compound, symmetry, functional, remark, result
NiSO3·5H2O, P1, r²SCAN+rVV10, -, cell volume (20 atoms) 157.8 Å³; volume per atom 7.890 Å³
Y2ScAlO6, P21/c, GGA-PBEsol, -, cell volume 221.7 Å³; number of formula units Z 2
KNa7GdGa5Ge6O24(BH4)2, P1, r2SCAN meta-GGA, -, cell volume 788.4 Å³; number of atoms in the cell 54; volume per atom 14.60 Å³
Zn2SSe, P3m1, PET-OMat-S (machine-learned potential), -, cell volume (16 atoms) 350.2 Å³
C52H46O4, P-1, r²SCAN+D3(BJ), doubtful: the cell isn't fully relaxed, cell volume (102 atoms) 921.4 Å³
Ag5Cu, P4/mmm, r2SCAN meta-GGA, -, cell volume (6 atoms) 97.88 Å³
MgScPtAu, F-43m, DFT-LDA, -, cell volume 267.7 Å³; number of atoms in the cell 16; volume per atom 16.73 Å³
Ba3PtSe2, Immm, r²SCAN+rVV10, -, cell volume 416.4 Å³; number of atoms in the cell 12
InNiAu2Sn2, Immm, GGA-PBEsol, -, cell volume 230.9 Å³; number of formula units Z 2
SrZrTeO6, P312, MACE-MPA-0 (machine-learned potential), -, cell volume (Z = 1) 140.2 Å³
AgAuNiSb, P3m1, r2SCAN meta-GGA, -, cell volume (Z = 1) 73.45 Å³
AuIn, P4/mmm, PW91, -, cell volume (Z = 1) 43.54 Å³